r2SCAN predicts that Ga4Co6VMn in #12 (remark: doubtful; without LO-TO splitting) has an ω_max(Γ) of 307 cm-1. PBEsol+DMFT predicts that Ni-site Sb (Sb_Ni) in rutile NiF2 (substituted fraction x = 1/8) has a largest long-lived d-shell local moment in the paramagnetic state of 1.946 μB and a maximum instantaneous local moment of a d shell of 1.960 μB. r2SCAN gives TiSi2-type Al2Ru a F_vib(50 K) of 51 meV per atom, a F_vib(100 K) of 50 meV per atom, a F_vib(200 K) of 40 meV per atom, a F_vib(298 K) of 22 meV per atom, a F_vib(600 K) of -73 meV per atom and a F_vib(1000 K) of -257 meV per atom. r2SCAN gives the (101) surface of L10 PdFe an electron work function of 4.6 eV. G₀W₀@r2SCAN gives FeVB2O6 in #148 (start: r²SCAN) a spin splitting of the conduction band edge (r2SCAN+G0W0) of 1.64 eV and a VBM spin splitting from G0W0 with an r2SCAN starting point of 1.72 eV. r2SCAN gives LiNb3O8 in Cm a maximum longitudinal piezoelectric coefficient e33* of 1.88 C/m², an effective d33 along the optimum direction of 24.0 pC/N, a largest piezoelectric shear constant d of 29.0 pC/N, a magnitude of dh of 3.0 pC/N, a maximum longitudinal piezoelectric voltage coefficient of 83.5 mV m/N and a maximum thickness-mode electromechanical coupling coefficient k_t² of 9.0 %. r2SCAN gives Zr5MnFe4 in P4/mmm an orbital-resolved DOS at EF for Zr 4d (eV⁻¹ per Zr atom) of 0.52, an orbital-resolved DOS at EF for Mn 3d (eV⁻¹ per Mn atom) of 0.78 and an orbital-resolved DOS at EF for Fe 3d (eV⁻¹ per Fe atom) of 0.43. r2SCAN predicts that IrPt2PdSi4 in Pm (+2% biaxial strain in the (010) plane, other dimensions held) has a density of electronic states g(E) within roughly 0.2 eV on either side of the Fermi level of 0.226 states/eV per atom, a strain energy per atom of 15.67 meV per atom and an average in-plane stress (tensile positive) of 7.949 GPa. r2SCAN predicts that Zr2CSb in #194 has an average volume per atom of 18 A^3/atom. r2SCAN+rVV10 with HSE06 band edges predicts that antisite In on the As sublattice (In_As) in InAsS3 in #36 (growth conditions most conducive to defect formation) (remark: further charges may be stable; Its formation energy is below zero at every Fermi level, so either the crystal takes up this defect in bulk, or a competing phase that would limit it isn't listed) has a formation energy with the Fermi level at midgap of -0.15 eV. r2SCAN+rVV10 with HSE06 band edges predicts that O-site Cl (Cl_O) in alpha-PtO2 in #186 (2b site at (1/3, 2/3, 0.39), chemical potentials set by the host's decomposition phases) (remark: further charges may be stable) has an E_f(q = +1, EF = E_VBM) of 0.98 eV and an E_f(q = 0, EF = E_VBM) of 2.99 eV. r2SCAN predicts that orthorhombic CoMnSi has a shortest Co–Si bond length of 2.24 Å and a shortest Mn–Si bond length of 2.54 Å. r2SCAN and r2SCAN+rVV10 predicts that Al2InAs3 in #9 has an ε_inf of 9.20, a vibrational part of the static dielectric constant of 2.32, an index of refraction of 3.03, a birefringence of 0.025, a below-gap reflectance of 0.254 and an electronic polarizability of 25.5 Å³ per formula unit. r2SCAN shifted to the HSE06 gap predicts that Nb2YO5N in #1 has an energy at which direct absorption first reaches 1 per micrometre of 3.96 eV, a calculated onset energy in excess of the band gap Eg of 0.03 eV, an energy at which direct absorption first reaches 10 per micrometre of 4.17 eV, an α_direct at λ = 589 nm of 0.00 per μm and a theoretical maximum power conversion efficiency of a 0.5 μm thick solar cell from direct absorption of 0.0 %. r2SCAN predicts that Cu2Zr3Si4 in #12 has a G-modulus of 85.0 GPa, a Young's modulus E of 214 GPa, a ν of 0.26, a ρ_calc of 6.01 g/cm3, a hydrostatic bulk modulus of 149 GPa and a universal anisotropy index (5G_V/GR + KV/KR − 6) of 0.28. r2SCAN predicts that the (100) surface of Al8Cu4Tb in #139 (terminated by half a plane of Al, with Al and 4 Cu beneath) has an electron work function of 4.5 eV.